DFT results

At the r2SCAN+rVV10 level, BiCuP2Se6 (R-3) shows a first-order pressure coefficient of the electronic gap of -9.9 meV/GPa, a theoretical band-gap deformation potential dE_g/d ln V of 0.23 eV, a theoretical volume deformation potential of the minimum direct band gap of 0.02 eV and a bulk modulus (K) of 22.9 GPa.
At the r²SCAN level, SrAl2O4 (C2) shows a first-order pressure coefficient of the electronic gap of 74.2 meV/GPa, a theoretical band-gap deformation potential dE_g/d ln V of -6.23 eV, a theoretical volume deformation potential of the minimum direct band gap of -6.13 eV and a bulk modulus (K) of 84.0 GPa.
According to r²SCAN, CsPb(CO3)F (P-6m2, hexagonal) has a first-order pressure coefficient of the electronic gap of -12.2 meV/GPa, a theoretical band-gap deformation potential dE_g/d ln V of 0.60 eV and a bulk modulus (K) of 49.4 GPa.
According to r2SCAN+U, Fe2GaO2(BO3) (Pbam, orthorhombic) has a first-order pressure coefficient of the electronic gap of 15.8 meV/GPa, a theoretical band-gap deformation potential dE_g/d ln V of -2.75 eV, a theoretical volume deformation potential of the minimum direct band gap of 2.87 eV, a logarithmic volume derivative of the magnetic moment of 0.03 and a bulk modulus (K) of 175 GPa.